orthorhombic Cr3C2(001)/tetragonal AlInP2(112) [zincblende (110)] junction
functional: r2SCAN+rVV10
shortest distance across: 2.24 Å
interface dipole: 0.31 eV

Ni2RhAl3 [P3m1, trigonal]
functional: DFT-PBEsol
density of states within about 0.2 eV of the Fermi level: 0.575 states/eV per atom
shear modulus (Hill average): 70.37 GPa
Young's modulus (Hill average): 183.3 GPa
elastic constant C11: 243.8 GPa
elastic constant C12: 117.6 GPa
elastic constant C13: 83.93 GPa

Mg2Ge3O8 [C2/m, monoclinic], hole carriers
functional: r2SCAN + SOC
Seebeck coefficient at 600 K (doping 1e+18 per cm³): 858 μV/K
Seebeck coefficient at 600 K (doping 1e+19 per cm³): 659 μV/K
Seebeck coefficient at 600 K (doping 1e+20 per cm³): 461 μV/K
Seebeck coefficient at 600 K (doping 1e+21 per cm³): 264 μV/K

Ca3PtSn5 [P-62m, hexagonal]
functional: DFT-r2SCAN
mean Bader charge (Ca): 1.38 e
mean Bader charge (Pt): -1.38 e
mean Bader charge (Sn): -0.55 e

MnPdAsO6 [C2/c, monoclinic]
functional: r2SCAN+U shifted to the HSE06 gap
refractive index at 589 nm (along b): 2.96
refractive index at 589 nm (at 38° from c): 3.13
refractive index at 589 nm (at 36° from a): 3.21

Mg4Pd3Au [R-3m, rhombohedral]
functional: DFT-PBEsol
calculated band gap: 0.0 eV

lutetium niobate [P2/c, monoclinic]
functional: r2SCAN + SOC
valence spin splitting: 0.00 meV
valence spin splitting coefficient α: 0.00 eV Å
conduction spin splitting: 0.00 meV
conduction spin splitting coefficient α: 0.00 eV Å

Th2CF [R-3m, rhombohedral]
functional: r2SCAN+rVV10
formation energy: -1.6 eV/atom

KP [P212121], at 300 K
functional: r2SCAN+rVV10
lattice thermal conductivity: 1.2 W/(m K)
isotopically pure lattice thermal conductivity: 1.2 W/(m K)
lattice thermal conductivity in 100 nm grains: 0.99 W/(m K)
lattice thermal diffusivity: 0.83 mm²/s
isochoric heat capacity: 1.41 MJ/(m³ K)
heat capacity weighted anharmonic linewidth percent of frequency: 3.0

Nb4BSe5 [C2/m, monoclinic]
functional: DFT-r2SCAN
remark: metallic, and in good metals electrons carry most of the heat
bulk over shear modulus: 1.40
longitudinal sound speed: 4.68 km/s
transverse sound speed: 2.83 km/s
mean sound speed: 3.13 km/s
Debye temperature: 345 K
minimum lattice thermal conductivity: 0.79 W/(m K)

Y2Mo3O12 [Pba2]
functional: DFT-HSE06
electronic permittivity: 3.12
refractive index: 1.77
birefringence: 0.045
reflectance below the gap: 0.077
electronic polarisability: 28.0 Å³ per formula unit
observed: Y2Mo3O12 (phase not stated): refractive index 2.031 (at 589 nm)

Ag8Ni [I4/mmm, tetragonal], (001) biaxial strain, ε∥ = +3%, ε⊥ = 0
functional: DFT-PBEsol
remark: doubtful
density of states within about 0.2 eV of the Fermi level: 0.351 states/eV per atom

SeF [P1, triclinic]
functional: r2SCAN+rVV10 shifted to the HSE06 gap
refractive index at 589 nm (at 37° from b): 2.19
refractive index at 589 nm (at 46° from c): 2.53
refractive index at 589 nm (at 15° from a): 3.40

BaY3F11 [Pmma, orthorhombic]
functional: r2SCAN shifted to the HSE06 gap
refractive index at 589 nm (along a): 1.40
refractive index at 589 nm (along b): 1.41
refractive index at 589 nm (along c): 1.40

LaIrCu [Pnma, orthorhombic]
functional: r2SCAN, from the Fermi surface
mean plasma frequency: 2.61 eV

Cs2Cu(CO3)2 [Fdd2, orthorhombic]
functional: DFT-HSE06
calculated least direct gap: 3.68 eV

FrGdTe2 [R-3m, rhombohedral]
functional: r2SCAN+rVV10
field gradient Vzz (Te): -0.127 ×10²¹ V/m²
field gradient's asymmetry (Te): 0.24

CdIn4As4Se [R3m, rhombohedral]
functional: r2SCAN+rVV10
electrons per atom (filled shells, Cd 4d): 10
band centre from the valence band top (filled shells, Cd 4d): -8.51 eV
electrons per atom (filled shells, In 5s): 1.0
band centre from the valence band top (filled shells, In 5s): -5.94 eV
electrons per atom (filled shells, In 5p): 1.7
electrons per atom (filled shells, As 4s): 1.5

Pd8AuSi2 [Immm, orthorhombic]
functional: DFT-r2SCAN
plasma frequency: 4.41 eV
rms Fermi velocity: 5.45 ×10⁵ m/s
resistivity times mean free path: 14.9 ×10⁻¹⁶ Ω m²
lowest plasma frequency: 3.98 eV
highest plasma frequency: 4.76 eV
resistivity times mean free path along best axis: 13.9 ×10⁻¹⁶ Ω m²

Y2Si5 [P1, triclinic]
functional: DFT-r2SCAN
magnetic moment: 0.0 μB/atom

Sc2PbSnO6 [R3, rhombohedral], +1% (0001) biaxial strain
functional: SevenNet-l3i5 (machine-learned potential)
lowest optical phonon at the zone centre (negative if imaginary): 74.19 cm⁻¹

BaCaInN [Cmcm, orthorhombic]
functional: r2SCAN+rVV10
elastic constant (C44): 35.8 GPa
elastic constant (C55): 23.7 GPa
elastic constant (C66): 16.7 GPa

RbZnBi [P-6m2]
functional: PET-OMat-S (machine-learned potential)
formation energy: -0.2 eV/atom

(NH4)2TiP4O13 [P-1, triclinic]
functional: r2SCAN+rVV10
field gradient Vzz (Ti): 2.14 ×10²¹ V/m²
field gradient's asymmetry (Ti): 0.96
quadrupole coupling size (Ti): 12.8 MHz
highest NQR line (Ti): 2.47 MHz